First-principles data

When hexagonal GeSrZn (P-6m2, hexagonal) is calculated with PBEsol, the unit cell volume is 72.00 Å³, the number of atoms in the cell is 3 and the volume per atom is 24.00 Å³.
When tetragonal GeLaRu (P4/nmm, tetragonal) is calculated with r2SCAN+rVV10, the unit cell volume is 131.0 Å³ and the number of formula units Z is 2.
We ran GFN1-xTB (tight binding) on 3R-WSe2 (R3m) (remark: doubtful: it relaxed to a cell whose proportions differ from the given one's by over 8%) and found that its unit cell volume (hexagonal axes) is 168.7 Å³ and its number of formula units Z is 3.
When orthorhombic boron nitride (Fmm2, orthorhombic) is calculated with GFN1-xTB (tight binding), the unit cell volume is 74.28 Å³ and the number of atoms in the cell is 8.